gadolinium zirconate (Gd2Zr2O7) (Fd-3m, cubic)
functional: r²SCAN
formation enthalpy: -3.75 eV atom⁻¹